DFT results

Crystal  Symmetry  Method  Volume of the unit cell [Å³]  Number of formula units Z
HgMg3Te4  P-43m, no. 215  PBE0  272.2  1